First-principles data

Q: What does r²SCAN give for Tl3AgMn2Se6 (C2/m)?
A: The mean atoms-in-molecules (AIM) charge on Tl is 0.54 e, the mean atoms-in-molecules (AIM) charge on Ag is 0.43 e, the mean atoms-in-molecules (AIM) charge on Mn is 1.18 e and the mean atoms-in-molecules (AIM) charge on Se is -0.73 e.